Calculated properties

a-Si–B–Al–O (22.1 at.% Si, 11 at.% B, 2.5 at.% Al and 64.4 at.% O) by r2SCAN+rVV10 (remark: a learned potential made the glass) → harmonic heat capacity (100 K) 0.284 J/(g K), harmonic heat capacity (150 K) 0.435 J/(g K), harmonic heat capacity (200 K) 0.565 J/(g K), harmonic heat capacity (250 K) 0.677 J/(g K), harmonic heat capacity (300 K) 0.773 J/(g K), harmonic heat capacity (400 K) 0.924 J/(g K)
a-GeAsTe (atomic ratio Ge:As:Te = 17:10:73) by r2SCAN+rVV10 (remark: a learned potential made the glass) → harmonic heat capacity (100 K) 0.177 J/(g K), harmonic heat capacity (150 K) 0.198 J/(g K), harmonic heat capacity (200 K) 0.207 J/(g K), harmonic heat capacity (250 K) 0.212 J/(g K), harmonic heat capacity (300 K) 0.214 J/(g K), harmonic heat capacity (400 K) 0.217 J/(g K)
amorphous Co61B34Fe5 by DFT (r2SCAN) (remark: a learned potential made the glass) → harmonic heat capacity (100 K) 0.214 J/(g K), harmonic heat capacity (150 K) 0.323 J/(g K), harmonic heat capacity (200 K) 0.397 J/(g K), harmonic heat capacity (250 K) 0.446 J/(g K), harmonic heat capacity (300 K) 0.480 J/(g K), harmonic heat capacity (400 K) 0.521 J/(g K)
WTaIr metallic glass (atomic ratio W:Ta:Ir = 54:38:8) by DFT (r2SCAN) (remark: a learned potential made the glass; some cells are partly ordered) → harmonic heat capacity (100 K) 0.100 J/(g K), harmonic heat capacity (150 K) 0.118 J/(g K), harmonic heat capacity (200 K) 0.125 J/(g K), harmonic heat capacity (250 K) 0.129 J/(g K), harmonic heat capacity (300 K) 0.131 J/(g K), harmonic heat capacity (400 K) 0.133 J/(g K)
amorphous Ge27As22Se51 by r2SCAN+rVV10 (remark: a learned potential made the glass) → harmonic heat capacity (100 K) 0.220 J/(g K), harmonic heat capacity (150 K) 0.266 J/(g K), harmonic heat capacity (200 K) 0.289 J/(g K), harmonic heat capacity (250 K) 0.301 J/(g K), harmonic heat capacity (300 K) 0.309 J/(g K), harmonic heat capacity (400 K) 0.316 J/(g K)
a-Ta–Al–O (22.6 at.% Ta, 8.4 at.% Al and 69 at.% O) by r2SCAN+rVV10 (remark: a learned potential made the glass) → harmonic heat capacity (500 K) 0.398 J/(g K), harmonic heat capacity (600 K) 0.415 J/(g K)
amorphous Si81Ca19 oxynitride with 38% N by r2SCAN+rVV10 (remark: a learned potential made the glass; the cells have voids) → harmonic heat capacity (100 K) 0.237 J/(g K), harmonic heat capacity (150 K) 0.386 J/(g K), harmonic heat capacity (200 K) 0.515 J/(g K), harmonic heat capacity (250 K) 0.623 J/(g K), harmonic heat capacity (300 K) 0.712 J/(g K), harmonic heat capacity (400 K) 0.846 J/(g K)
amorphous Ge8P7Se54S31 by r2SCAN+rVV10 (remark: a learned potential made the glass) → harmonic heat capacity (100 K) 0.253 J/(g K), harmonic heat capacity (150 K) 0.310 J/(g K), harmonic heat capacity (200 K) 0.343 J/(g K), harmonic heat capacity (250 K) 0.363 J/(g K), harmonic heat capacity (300 K) 0.376 J/(g K), harmonic heat capacity (400 K) 0.390 J/(g K)
amorphous La47Al28Hf25 oxide by r2SCAN+rVV10 (remark: a learned potential made the glass) → harmonic heat capacity (100 K) 0.159 J/(g K), harmonic heat capacity (150 K) 0.230 J/(g K), harmonic heat capacity (200 K) 0.283 J/(g K), harmonic heat capacity (250 K) 0.323 J/(g K), harmonic heat capacity (300 K) 0.352 J/(g K), harmonic heat capacity (400 K) 0.389 J/(g K)
a-SiSeS (atomic ratio Si:Se:S = 21:21:58) by r2SCAN+rVV10 (remark: a learned potential made the glass) → harmonic heat capacity (500 K) 0.570 J/(g K), harmonic heat capacity (600 K) 0.581 J/(g K)
amorphous Si50Ca27Al23 oxide by r2SCAN+rVV10 (remark: a learned potential made the glass) → harmonic heat capacity (100 K) 0.282 J/(g K), harmonic heat capacity (150 K) 0.436 J/(g K), harmonic heat capacity (200 K) 0.561 J/(g K), harmonic heat capacity (250 K) 0.661 J/(g K), harmonic heat capacity (300 K) 0.743 J/(g K), harmonic heat capacity (400 K) 0.862 J/(g K)
amorphous Si66Al26Ba8 oxynitride with 34% N by r2SCAN+rVV10 (remark: a learned potential made the glass) → harmonic heat capacity (500 K) 0.844 J/(g K), harmonic heat capacity (600 K) 0.897 J/(g K)
amorphous Si51Al39Zr10 oxynitride with 39% N by r2SCAN+rVV10 (remark: a learned potential made the glass) → harmonic heat capacity (100 K) 0.201 J/(g K), harmonic heat capacity (150 K) 0.347 J/(g K), harmonic heat capacity (200 K) 0.476 J/(g K), harmonic heat capacity (250 K) 0.585 J/(g K), harmonic heat capacity (300 K) 0.674 J/(g K), harmonic heat capacity (400 K) 0.803 J/(g K)
amorphous Zn38Ga37In25 oxide by r2SCAN+rVV10 (remark: a learned potential made the glass) → harmonic heat capacity (500 K) 0.518 J/(g K), harmonic heat capacity (600 K) 0.533 J/(g K)
amorphous Hf87Zr13 oxide by r2SCAN+rVV10 (remark: a learned potential made the glass) → harmonic heat capacity (500 K) 0.336 J/(g K), harmonic heat capacity (600 K) 0.347 J/(g K)
amorphous Si60C40 at 2.468 g/cm³ by r2SCAN+rVV10 (remark: a learned potential made the glass) → harmonic heat capacity (500 K) 0.968 J/(g K), harmonic heat capacity (600 K) 1.02 J/(g K)